First-principles data

With DFT (r2SCAN), we obtain for CuPt4Ca2Si3 in P-4m2, tetragonal a first-neighbor distance r(Pt–Si) of 2.34 angstrom, a first-neighbor distance r(Pt–Cu) of 2.48 angstrom and a first-neighbor distance r(Ca–Pt) of 3.14 angstrom.